First-principles data

Ti6CuTeSe in P-6 | rMS-RPBEl | average DOS within approximately ±0.2 eV of the Fermi level 0.614 states/eV per atom
In₅P₂Sb₃ in Immm, +1.12% shear strain between [100] and [001] | optB88-vdW | average DOS within approximately ±0.2 eV of the Fermi level 0.562 states/eV per atom
CdNbAu₂ in P4/mmm | vdW-DF-C09 | average DOS within approximately ±0.2 eV of the Fermi level 0.616 states/eV per atom | average v_F 6.084 10⁵ m/s
V₂Ru₂Ga in Cmcm, (001)-oriented surface, 8.3 Å film | optB86b-vdW | average DOS within approximately ±0.2 eV of the Fermi level 0.909 states/eV per atom